Calculated properties

- MoPt3Si4 (Pnma, no. 62): r²SCAN distance to the convex hull 0.0 meV per atom, cohesive energy 5.83 eV atom⁻¹, electronic density of states at the Fermi level N(EF) 0.20 per eV per atom, bare linear specific-heat coefficient γb 3.68 mJ/(mol K²), mass per unit volume 11.14 g/cc, formation energy per atom including spin-orbit coupling -0.640 eV atom⁻¹
- AgFeO3 (R-3): r2SCAN+U distance to the convex hull 131 meV per atom, electronic density of states at the Fermi level N(EF) 0.14 per eV per atom, bare linear specific-heat coefficient γb 1.70 mJ/(mol K²), mass per unit volume 6.23 g/cc
- Ba3Ga2Si4 (C2/m, no. 12): r²SCAN distance to the convex hull 10 meV per atom, cohesive energy 3.90 eV atom⁻¹, electronic density of states at the Fermi level N(EF) 0.38 per eV per atom, bare linear specific-heat coefficient γb 8.10 mJ/(mol K²), mass per unit volume 4.69 g/cc
- KHgZnF6 (P-31c, no. 163): r²SCAN distance to the convex hull 75 meV per atom, cohesive energy 2.98 eV atom⁻¹, electronic density of states at the Fermi level N(EF) 0.49 per eV per atom, bare linear specific-heat coefficient γb 10.44 mJ/(mol K²), mass per unit volume 4.58 g/cc, formation energy per atom including spin-orbit coupling -2.083 eV atom⁻¹
- Y2ZnIn3 (Fmmm, no. 69): r²SCAN distance to the convex hull 43 meV per atom, cohesive energy 3.37 eV atom⁻¹, electronic density of states at the Fermi level N(EF) 0.43 per eV per atom, bare linear specific-heat coefficient γb 6.12 mJ/(mol K²), mass per unit volume 6.82 g/cc
- Sr8In2Sn (C2/m, no. 12): r²SCAN distance to the convex hull 28 meV per atom, cohesive energy 2.47 eV atom⁻¹, electronic density of states at the Fermi level N(EF) 0.35 per eV per atom, bare linear specific-heat coefficient γb 9.1 mJ/(mol K²), mass per unit volume 3.86 g/cc, formation energy per atom including spin-orbit coupling -0.430 eV atom⁻¹
- ScZrTiAl (P4/nmm, no. 129): r²SCAN distance to the convex hull 72 meV per atom, cohesive energy 4.73 eV atom⁻¹, electronic density of states at the Fermi level N(EF) 0.74 per eV per atom, bare linear specific-heat coefficient γb 6.92 mJ/(mol K²), mass per unit volume 4.45 g/cc
- LaRuRh2B (P4/mmm, no. 123): r²SCAN distance to the convex hull 104 meV per atom, cohesive energy 5.99 eV atom⁻¹, electronic density of states at the Fermi level N(EF) 0.68 per eV per atom, bare linear specific-heat coefficient γb 8.05 mJ/(mol K²), mass per unit volume 9.83 g/cc
- Ni4Pd2Pt3 (C2/m, no. 12): r²SCAN distance to the convex hull 59 meV per atom, cohesive energy 4.91 eV atom⁻¹, electronic density of states at the Fermi level N(EF) 1.12 per eV per atom, bare linear specific-heat coefficient γb 23.67 mJ/(mol K²), mass per unit volume 14.25 g/cc, formation energy per atom including spin-orbit coupling -0.034 eV atom⁻¹
- Nb4Rh5Zn (P4/mmm, no. 123): r²SCAN distance to the convex hull 44 meV per atom, cohesive energy 5.90 eV atom⁻¹, electronic density of states at the Fermi level N(EF) 0.76 per eV per atom, bare linear specific-heat coefficient γb 18.0 mJ/(mol K²), mass per unit volume 10.4 g/cc
- ZrCr6P4 (P-6m2, no. 187): r²SCAN distance to the convex hull 30 meV per atom, cohesive energy 4.24 eV atom⁻¹, electronic density of states at the Fermi level N(EF) 0.44 per eV per atom, bare linear specific-heat coefficient γb 11.3 mJ/(mol K²), mass per unit volume 5.95 g/cc
- Sr5Ge3 (I4/mcm, no. 140): r²SCAN distance to the convex hull 7 meV per atom, cohesive energy 3.24 eV atom⁻¹, electronic density of states at the Fermi level N(EF) 0.25 per eV per atom, bare linear specific-heat coefficient γb 4.72 mJ/(mol K²), mass per unit volume 4.14 g/cc
- Y6RhS5 (C2/m, no. 12): r²SCAN distance to the convex hull 5 meV per atom, cohesive energy 5.77 eV atom⁻¹, electronic density of states at the Fermi level N(EF) 0.54 per eV per atom, bare linear specific-heat coefficient γb 15.4 mJ/(mol K²), mass per unit volume 5.08 g/cc
- Rb2AgCaF6 (P4/mmm): r²SCAN distance to the convex hull 16 meV per atom, cohesive energy 4.05 eV atom⁻¹, electronic density of states at the Fermi level N(EF) 0.11 per eV per atom, bare linear specific-heat coefficient γb 2.6 mJ/(mol K²), mass per unit volume 4.19 g/cc
- TiFeRhSn (F-43m): r²SCAN distance to the convex hull 45 meV per atom, cohesive energy 4.99 eV atom⁻¹, electronic density of states at the Fermi level N(EF) 0.34 per eV per atom, bare linear specific-heat coefficient γb 3.20 mJ/(mol K²), mass per unit volume 8.98 g/cc, formation energy per atom including spin-orbit coupling -0.479 eV atom⁻¹
- ScTaFe2 (Fm-3m, no. 225): r²SCAN distance to the convex hull 133 meV per atom, cohesive energy 5.32 eV atom⁻¹, electronic density of states at the Fermi level N(EF) 0.36 per eV per atom, bare linear specific-heat coefficient γb 3.44 mJ/(mol K²), mass per unit volume 9.71 g/cc, formation energy per atom including spin-orbit coupling 0.002 eV atom⁻¹